Compound, Space group, Theory, Magnetic moment [μB per formula unit]
BaPbFe4O8, Imm2, r²SCAN, 0.00
HfCeSi2O8, #119, r²SCAN, 0.00